DFT results

According to LDA, zinc-blende cadmium monosulfide (CdS) has an average linear CTE at 300 K of 3.142 ppm/°C, a macroscopic Grüneisen parameter at 300 K of 0.404, a CP(T = 300 K) of 46.06 J/(mol K) and a S_298.15 of 71.06 J/(mol K). When CdS (P63mc) is measured, the heat capacity is 47.6 J/(mol K) (300 K). When CdS (hexagonal, P63mc) is measured, the linear thermal expansion coefficient is 4 10⁻⁶/K (300 K). When CdS (wurtzite, P63mc) is measured, the Grüneisen parameter is -0.8 (low-temperature limit, from thermal expansion) and the standard entropy is 71 J/(mol K) (298 K). At the r2SCAN, harmonic level, B1 columbium carbide (NbC) (element: Nb) shows a band-edge frequency ratio f_upper/f_lower of the first phononic bandgap calculated with r2SCAN (1 if no gap exists) of 2.17, a zero-point energy (ZPE) calculated with r2SCAN of 69.8 meV per atom, a vib. entropy (298 K, r2SCAN) of 36.4 J/(mol K), a harmonic heat capacity CV at 298 K (r2SCAN) of 37.0 J/(mol K), a r2SCAN Nb-projected mean phonon frequency ⟨ω⟩ of 184 1/cm and a r2SCAN rms vibrational amplitude of Nb per Cartesian direction at 298 K of 0.054 Å. When it is measured, the standard entropy is 34.98 J/(mol K) (single crystal, 298 K) and the heat capacity is 36.23 J/(mol K) (single crystal, 298 K). At the a learned potential, harmonic, on a structure that the potential relaxed and DFT didn't level, Li2WO5H2 (space group P1, no. 1) shows a MLIP ratio of the top to the bottom of the first phonon gap (1 if gapless) of 1.03, a zero-point energy from a machine-learned potential of 121.7 meV per atom and a harmonic lattice entropy at 298 K from ML force field phonons of 183 J/(mol K). At the PET-OMAD-S (machine-learned potential) level, RbLiS (space group P4/nmm, no. 129) shows a S_298.15 of 98.49 J/(mol K).